Computed values

At the r²SCAN level, the (10-10) surface of BaCu2GeS4 [P3121] (ending in half a plane of S over S and Cu, from the bulk band edges) shows a surface ionization energy of 4.8 eV.
According to r²SCAN, a (110)-oriented surface of Zr<sub>5</sub>Te<sub>4</sub> [I4/m, no. 87] has an adsorption energy of H by r2SCAN of -0.74 eV, an adsorption energy of N by r2SCAN of -0.63 eV and an adsorption energy of H less that of N by r2SCAN of -0.11 eV.
At the r²SCAN level, Ru<sub>3</sub>PtGa<sub>4</sub> [Pmmm, no. 47] shows a mean Bader charge (Ru) of -0.56 e, a mean Bader charge (Pt) of -0.92 e and a mean Bader charge (Ga) of 0.65 e.
At the r²SCAN level, InAl<sub>2</sub>C [P6<sub>3</sub>/mmc, no. 194] shows a formation energy of 0.0 eV/atom.
According to r²SCAN, K<sub>6</sub>CdP<sub>2</sub>Te [R-3m, no. 166] has a theoretical band gap of 1.4 eV.
According to r²SCAN, Mg<sub>2</sub>PdF<sub>8</sub> [C2/m, no. 12] (calculated at 600 K) has a lattice thermal conductivity within one 100 nm grain (a) of 2.1 W/(m K), a lattice thermal conductivity within one 100 nm grain (b) of 3.0 W/(m K) and a lattice thermal conductivity within one 100 nm grain (c) of 2.5 W/(m K).
According to r²SCAN, CuGaCl<sub>4</sub> [P-42c, no. 112] has an electron mass (in the ab plane) of 0.54 m_e and an electron mass (along c) of 0.51 m_e.
According to r²SCAN, Sc2MgRh3 [P4/mmm] has a highest phonon energy of 43 meV.